* Ga<sub>4</sub>CaO<sub>7</sub> (C2/c), vacant O site, 4e position (0, 0.46, 0.25), grown under conditions most conducive to this defect: r²SCAN with HSE06 band edges (remark: further charges may be stable) formation energy at the VBM for charge state +2 -4.35 eV, formation energy at the VBM for charge state +1 -0.95 eV, formation energy at the VBM for charge state 0 0.85 eV